DFT results

According to GGA-PBEsol, rock-salt germanium monosulfide has a unit-cell volume of 151.5 Å³ and a number of formula units Z of 4.
At the SCAN level, VCsN2 [Fd-3m] shows a unit-cell volume (Z = 8) of 578.2 Å³.